Computed values

InAl2P2As [I-4m2, #119] by PBEsol → elastic constant C13 57.68 GPa, elastic constant C33 108.2 GPa, elastic constant C44 50.51 GPa, Poisson's ratio (Hill average) 0.280, Vickers hardness (empirical estimate) 5.846 GPa, longitudinal speed of sound in a polycrystal 5.845 km/s
Pb2MgS3 [P-3m1] by PBEsol → elastic constant C13 49.74 GPa, elastic constant C33 104.8 GPa, elastic constant C44 45.85 GPa, Poisson's ratio (Hill average) 0.285, longitudinal speed of sound in a polycrystal 4.105 km/s, transverse speed of sound in a polycrystal 2.250 km/s
MgAl2Se4 [I-4] by SOGGA → elastic constant C13 31.80 GPa, elastic constant C33 48.64 GPa, elastic constant C44 29.74 GPa, Poisson's ratio (Hill average) 0.281, longitudinal speed of sound in a polycrystal 3.996 km/s, transverse speed of sound in a polycrystal 2.204 km/s
Li3PSe4 [I-42m] by vdW-DF3-opt1 → elastic constant C13 27.35 GPa, elastic constant C33 31.30 GPa, elastic constant C44 16.08 GPa, Poisson's ratio (Hill average) 0.360, longitudinal speed of sound in a polycrystal 3.527 km/s, transverse speed of sound in a polycrystal 1.651 km/s
Li2RaTiSe4 [I-42m, #121] by PBEsol → elastic constant C13 23.04 GPa, elastic constant C33 49.94 GPa, elastic constant C44 10.62 GPa, Poisson's ratio (Hill average) 0.331, longitudinal speed of sound in a polycrystal 3.338 km/s, transverse speed of sound in a polycrystal 1.679 km/s
Zr2FeZn3 [P6_3/mmc, #194] by PBEsol → elastic constant C13 80.69 GPa, elastic constant C33 236.3 GPa, elastic constant C44 78.47 GPa, Poisson's ratio (Hill average) 0.288, longitudinal speed of sound in a polycrystal 5.150 km/s, transverse speed of sound in a polycrystal 2.808 km/s
CsBiS2 [R3m] by PBEsol → elastic constant C13 25.96 GPa, elastic constant C33 76.38 GPa, elastic constant C44 21.24 GPa, Poisson's ratio (Hill average) 0.279, longitudinal speed of sound in a polycrystal 3.458 km/s, transverse speed of sound in a polycrystal 1.913 km/s
Ca2LaTaO6 [R-3, #148] by PBEsol → elastic constant C13 75.63 GPa, elastic constant C33 193.7 GPa, elastic constant C44 59.30 GPa, Poisson's ratio (Hill average) 0.295, longitudinal speed of sound in a polycrystal 6.151 km/s, transverse speed of sound in a polycrystal 3.317 km/s